DFT results

With r2SCAN meta-GGA, we obtain for tetragonal Nb3V3Al2 [I4mm] a cell volume V (Z = 2) of 250.8 Å³.
Calculations on SnSiC2 [P3m1] with MACE-MPA-0 (machine-learned potential) yield a cell volume V of 107.6 Å³, a number of atoms in the cell of 8 and a volume per atom of 13.46 Å³.
Calculations on sphalerite-type CdSe with MACE-MPA-0+D3(BJ) (machine-learned potential) yield a cell volume V of 231.5 Å³, a number of formula units Z of 4 and a volume per atom of 28.94 Å³.
Calculations on hexagonal HoMgNi [P-62m] with DFT (PBEsol) yield a cell volume V of 171.4 Å³ and a number of formula units Z of 3.
With r2SCAN meta-GGA, we obtain for tetragonal Nb2O5 [I-4] a cell volume V of 962.5 Å³ and a number of formula units Z of 10.
Calculations on TiWO3 [C2/m] with DFT (PBEsol) yield a cell volume V of 208.1 Å³ and a number of formula units Z of 4.
With OFR2, we obtain for La4SnSe3 [I4/mmm] a cell volume V (16 atoms) of 469.1 Å³ and a volume per atom of 29.32 Å³.
Calculations on rhombohedral InAl3BP5 [R3m] with GFN1-xTB (tight binding) yield a cell volume V (hexagonal axes) of 616.1 Å³ and a number of atoms in the cell of 30.
Calculations on cubic double perovskite Sr2ScTaO6 with DFT (PBE) yield a cell volume V of 542.0 Å³ and a number of formula units Z of 4.
Calculations on monoclinic Nb2IrSe6 [C2/m] with r2SCAN+rVV10 yield a cell volume V (Z = 2) of 399.6 Å³.
With HSE06+D3, we obtain for ZnGa2SiSb4 [I-4] a cell volume V of 431.5 Å³ and a number of atoms in the cell of 16.
With DFT (PBEsol), we obtain for orthorhombic PtNiCu2Al4 [Pmmm] a cell volume V of 103.9 Å³, a number of formula units Z of 1 and a volume per atom of 12.99 Å³.
Calculations on orthorhombic Ag2CuAsSe4 [Ama2] with DFT (PBEsol) yield a cell volume V of 743.2 Å³ and a number of formula units Z of 4.
Calculations on Li2InBi [Fm-3m] with r2SCAN+rVV10 yield a cell volume V of 347.4 Å³, a number of atoms in the cell of 16 and a volume per atom of 21.71 Å³.
Calculations on orthorhombic KPdRhF6 [Imma] with r2SCAN meta-GGA yield a cell volume V of 577.8 Å³, a number of atoms in the cell of 36 and a volume per atom of 16.05 Å³.
With OFR2, we obtain for tetragonal ordered Hf0.5Zr0.5Pt [P4mm] a cell volume V of 74.74 Å³ and a number of atoms in the cell of 4.
Calculations on rhombohedral NiZr(BO3)2 [R-3] with r2SCAN meta-GGA yield a cell volume V (hexagonal axes) of 291.3 Å³, a number of formula units Z of 3 and a volume per atom of 9.710 Å³.
Calculations on tetragonal VCu4Zn5 [P4/mmm] with r2SCAN meta-GGA yield a cell volume V (Z = 1) of 127.4 Å³ and a volume per atom of 12.74 Å³.
With r2SCAN+rVV10, we obtain for L21 NbCo2Al a cell volume V (16 atoms) of 207.6 Å³.
With DFT (PBEsol), we obtain for MgCoFe2B [P4/mmm] a cell volume V (5 atoms) of 56.33 Å³ and a volume per atom of 11.27 Å³.
With r2SCAN+rVV10, we obtain for orthorhombic Cs2Pt2NiSe4 [Fmmm] a cell volume V (36 atoms) of 1005 Å³.
With r2SCAN+rVV10, we obtain for rhombohedral CdAlAsSe [R3m] a cell volume V (hexagonal axes) of 313.6 Å³ and a number of atoms in the cell of 12.
Calculations on tetragonal BaCuO2 [P4/nmm] with SevenNet-l3i5 (machine-learned potential) yield a cell volume V of 122.1 Å³ and a number of atoms in the cell of 8.
With DFT (PBE), we obtain for Ga6InAs3Sb4 [R3m] a cell volume V (hexagonal axes) of 1186 Å³ and a number of formula units Z of 3.